crystal	space group	case	theory	remark	result
NbGe2(0001) grown on Ag2SO4(001)	-	-	r²SCAN+rVV10	-	shortest distance across 2.17 Å; interface dipole -0.721 eV
TiV2Ga3	Cmmm, orthorhombic	-	r2SCAN	-	net magnetic moment 0.00 μB/atom
CaRhF6	P312	-	r2SCAN	-	electron density of states mass 14 m_e; effective density of conduction states at 300 K 1.3e+21 per cm³; distance to the next conduction band of its spin 2.23 eV; hole mass 25 m_e; hole density of states mass 20 m_e; effective density of valence states at 300 K 2.3e+21 per cm³
Y4InGaO	Cmcm, orthorhombic	-	r2SCAN	-	absorption of a small sphere in water (400 to 700 nm) 23 μm²/μm³; absorption of a small sphere in water (700 to 1350 nm) 5.4 μm²/μm³
Cmcm YGe3(001) on F-43m BAs(111)B	-	-	r²SCAN+rVV10	this method failed a lab check: work of separation	work of separation 1.79 J/m²
ZnO(0001)A grown on Ca3SiO(110)	-	-	r²SCAN+rVV10	-	work of separation 2.29 J/m²; shortest distance across 2.27 Å
InGaS3	P61, hexagonal	+2% isotropic strain within the (0001) plane	HSE06	-	volume 24.8 Å³/atom
As2Se2S	C2/m, monoclinic	-	r²SCAN and r²SCAN+rVV10	-	highest polar longitudinal frequency 345 cm-1